## monoclinic InGa₂Te₃ in C2/m, 2D slab, 2L
DFT-LDA results
calculated min. direct gap: 1.223 eV

## triclinic C₁₀H₁₈Br₂N₄Se₂Sn in P1̄
HSE12 results
calculated min. direct gap: 4.789 eV

## monoclinic Ge₄SeTe₃ in Pm
rev-vdW-DF2 results
calculated min. direct gap: 0.507 eV

## CsPb2F5 in I4/mmm
vdW-DF3-opt2 results
calculated min. direct gap: 3.644 eV

## Cs2TiBr4I2 in Immm
AM05 results
calculated min. direct gap: 1.139 eV

## monoclinic BaCaAl₂O₅ in Cm, constrained to the SrCaAl₂O₅ lattice
sX-LDA results
calculated min. direct gap: 3.984 eV
median photon energy hν for optical transitions: 11.11 eV

## tetragonal Cd₄SSe₂Te in I4̄2m
r2SCAN+D4 results
calculated min. direct gap: 1.086 eV

## rhombohedral zinc silicon nitride in R3̄m, under 8 GPa
HSE06@PBE results
calculated min. direct gap: 4.496 eV

## tetragonal CsKNa₂Se₂ in P4mm
HSE results
calculated min. direct gap: 2.940 eV

## rhombohedral Ba₂SrCu₃As₃ in R32, uniaxial ε_[112̄0] = +1%, ε⊥ = 0
HSE results
remark: doubtful
calculated min. direct gap: 0.613 eV

## BaSrO4 in C2/m, at 4 GPa
sX-LDA results
calculated min. direct gap: 4.124 eV
median photon energy hν for optical transitions: 11.51 eV

## trigonal HfZrPtS₆ in P3m1
HSE12 results
calculated min. direct gap: 2.326 eV

## orthorhombic SnSi₃O₈ in Cmmm
HSE results
calculated min. direct gap: 5.515 eV

## RbH2I in Pmmn, on the lattice of CsH2I
DFT-LDA results
calculated min. direct gap: 3.960 eV

## tetragonal Cs₂TeCl₄I₂ in I4/m
WC results
calculated min. direct gap: 1.944 eV

## orthorhombic CdAlF₅ in Immm, constrained to the CuAlF₅ lattice
GGA-PBEsol results
calculated min. direct gap: 5.486 eV